{"compound": "B4NiYb", "space_group": "Pbam", "method": "r²SCAN", "ratio of absorption cross-section to particle volume for a small sphere suspended in water at wavelengths of 400 to 700 nm [μm²/μm³]": 17, "ratio of absorption cross-section to particle volume for a small sphere suspended in water at wavelengths of 700 to 1350 nm [μm²/μm³]": 6.5}
{"compound": "Pt8Sc", "space_group": "I4/mmm", "method": "r²SCAN", "ratio of absorption cross-section to particle volume for a small sphere suspended in water at wavelengths of 400 to 700 nm [μm²/μm³]": 14, "ratio of absorption cross-section to particle volume for a small sphere suspended in water at wavelengths of 700 to 1350 nm [μm²/μm³]": 3.2}
{"compound": "La3Ni2Sn7", "space_group": "Cmmm", "method": "r²SCAN", "ratio of absorption cross-section to particle volume for a small sphere suspended in water at wavelengths of 400 to 700 nm [μm²/μm³]": 14, "ratio of absorption cross-section to particle volume for a small sphere suspended in water at wavelengths of 700 to 1350 nm [μm²/μm³]": 5.1}
{"compound": "LaHfNi2Si2", "space_group": "P-3m1", "method": "r²SCAN", "ratio of absorption cross-section to particle volume for a small sphere suspended in water at wavelengths of 400 to 700 nm [μm²/μm³]": 14, "ratio of absorption cross-section to particle volume for a small sphere suspended in water at wavelengths of 700 to 1350 nm [μm²/μm³]": 6.8}
{"compound": "Ga8Pt3Sr3", "space_group": "C2/m", "method": "r²SCAN", "ratio of absorption cross-section to particle volume for a small sphere suspended in water at wavelengths of 400 to 700 nm [μm²/μm³]": 17, "ratio of absorption cross-section to particle volume for a small sphere suspended in water at wavelengths of 700 to 1350 nm [μm²/μm³]": 4.4}
{"compound": "La2RuZn3", "space_group": "R-3m", "method": "r²SCAN", "ratio of absorption cross-section to particle volume for a small sphere suspended in water at wavelengths of 400 to 700 nm [μm²/μm³]": 14, "ratio of absorption cross-section to particle volume for a small sphere suspended in water at wavelengths of 700 to 1350 nm [μm²/μm³]": 4.8}
{"compound": "N6ScTi4", "space_group": "Cmcm", "method": "r²SCAN", "ratio of absorption cross-section to particle volume for a small sphere suspended in water at wavelengths of 400 to 700 nm [μm²/μm³]": 5.3, "ratio of absorption cross-section to particle volume for a small sphere suspended in water at wavelengths of 700 to 1350 nm [μm²/μm³]": 8.0}
{"compound": "GaRhTh", "space_group": "P-62m", "method": "r²SCAN", "ratio of absorption cross-section to particle volume for a small sphere suspended in water at wavelengths of 400 to 700 nm [μm²/μm³]": 14, "ratio of absorption cross-section to particle volume for a small sphere suspended in water at wavelengths of 700 to 1350 nm [μm²/μm³]": 5.0}
{"compound": "B2Ca2PdPt6Sr", "space_group": "R-3m", "method": "r²SCAN", "ratio of absorption cross-section to particle volume for a small sphere suspended in water at wavelengths of 400 to 700 nm [μm²/μm³]": 20, "ratio of absorption cross-section to particle volume for a small sphere suspended in water at wavelengths of 700 to 1350 nm [μm²/μm³]": 3.8}
{"compound": "C2Sc3Se2Y", "space_group": "P3m1", "method": "r²SCAN", "ratio of absorption cross-section to particle volume for a small sphere suspended in water at wavelengths of 400 to 700 nm [μm²/μm³]": 13, "ratio of absorption cross-section to particle volume for a small sphere suspended in water at wavelengths of 700 to 1350 nm [μm²/μm³]": 2.2}
{"compound": "MoNb5", "space_group": "Cmmm", "method": "r²SCAN", "ratio of absorption cross-section to particle volume for a small sphere suspended in water at wavelengths of 400 to 700 nm [μm²/μm³]": 12, "ratio of absorption cross-section to particle volume for a small sphere suspended in water at wavelengths of 700 to 1350 nm [μm²/μm³]": 4.2}
{"compound": "As5Ca2Cu6", "space_group": "I4/mmm", "method": "r²SCAN", "ratio of absorption cross-section to particle volume for a small sphere suspended in water at wavelengths of 400 to 700 nm [μm²/μm³]": 14, "ratio of absorption cross-section to particle volume for a small sphere suspended in water at wavelengths of 700 to 1350 nm [μm²/μm³]": 7.3}
{"compound": "CuSiP2", "space_group": "I-42d", "method": "r²SCAN", "ratio of absorption cross-section to particle volume for a small sphere suspended in water at wavelengths of 400 to 700 nm [μm²/μm³]": 12, "ratio of absorption cross-section to particle volume for a small sphere suspended in water at wavelengths of 700 to 1350 nm [μm²/μm³]": 16}
{"compound": "CaPtSc", "space_group": "Pnma", "method": "r²SCAN", "ratio of absorption cross-section to particle volume for a small sphere suspended in water at wavelengths of 400 to 700 nm [μm²/μm³]": 26, "ratio of absorption cross-section to particle volume for a small sphere suspended in water at wavelengths of 700 to 1350 nm [μm²/μm³]": 6.5}
{"compound": "Sc3TiNb3N8", "space_group": "R-3m", "method": "r²SCAN", "ratio of absorption cross-section to particle volume for a small sphere suspended in water at wavelengths of 400 to 700 nm [μm²/μm³]": 18, "ratio of absorption cross-section to particle volume for a small sphere suspended in water at wavelengths of 700 to 1350 nm [μm²/μm³]": 14}
{"compound": "Co3FeMo2", "space_group": "P63/mmc", "method": "r²SCAN", "ratio of absorption cross-section to particle volume for a small sphere suspended in water at wavelengths of 400 to 700 nm [μm²/μm³]": 8.9, "ratio of absorption cross-section to particle volume for a small sphere suspended in water at wavelengths of 700 to 1350 nm [μm²/μm³]": 3.2}
{"compound": "LaPt2Si2", "space_group": "P4/nmm", "method": "r²SCAN", "ratio of absorption cross-section to particle volume for a small sphere suspended in water at wavelengths of 400 to 700 nm [μm²/μm³]": 19, "ratio of absorption cross-section to particle volume for a small sphere suspended in water at wavelengths of 700 to 1350 nm [μm²/μm³]": 7.9}
{"compound": "MoNb2", "space_group": "I4/mmm", "method": "r²SCAN", "ratio of absorption cross-section to particle volume for a small sphere suspended in water at wavelengths of 400 to 700 nm [μm²/μm³]": 11, "ratio of absorption cross-section to particle volume for a small sphere suspended in water at wavelengths of 700 to 1350 nm [μm²/μm³]": 3.9}
{"compound": "Pt2Rh8Sn", "space_group": "C2/m", "method": "r²SCAN", "ratio of absorption cross-section to particle volume for a small sphere suspended in water at wavelengths of 400 to 700 nm [μm²/μm³]": 9.0, "ratio of absorption cross-section to particle volume for a small sphere suspended in water at wavelengths of 700 to 1350 nm [μm²/μm³]": 1.8}
{"compound": "C2PSiZr4", "space_group": "P-6m2", "method": "r²SCAN", "ratio of absorption cross-section to particle volume for a small sphere suspended in water at wavelengths of 400 to 700 nm [μm²/μm³]": 14, "ratio of absorption cross-section to particle volume for a small sphere suspended in water at wavelengths of 700 to 1350 nm [μm²/μm³]": 4.0}
{"compound": "Al16Ca2Pt9", "space_group": "Immm", "method": "r²SCAN", "ratio of absorption cross-section to particle volume for a small sphere suspended in water at wavelengths of 400 to 700 nm [μm²/μm³]": 21, "ratio of absorption cross-section to particle volume for a small sphere suspended in water at wavelengths of 700 to 1350 nm [μm²/μm³]": 4.8}
{"compound": "Ag9In2Bi", "space_group": "P4/mmm", "method": "r²SCAN", "ratio of absorption cross-section to particle volume for a small sphere suspended in water at wavelengths of 400 to 700 nm [μm²/μm³]": 18, "ratio of absorption cross-section to particle volume for a small sphere suspended in water at wavelengths of 700 to 1350 nm [μm²/μm³]": 2.2}
{"compound": "Cu2La2Pd3", "space_group": "Cmcm", "method": "r²SCAN", "ratio of absorption cross-section to particle volume for a small sphere suspended in water at wavelengths of 400 to 700 nm [μm²/μm³]": 16, "ratio of absorption cross-section to particle volume for a small sphere suspended in water at wavelengths of 700 to 1350 nm [μm²/μm³]": 6.4}
{"compound": "Bi4PtRh3", "space_group": "P2/m", "method": "r²SCAN", "ratio of absorption cross-section to particle volume for a small sphere suspended in water at wavelengths of 400 to 700 nm [μm²/μm³]": 18, "ratio of absorption cross-section to particle volume for a small sphere suspended in water at wavelengths of 700 to 1350 nm [μm²/μm³]": 4.1}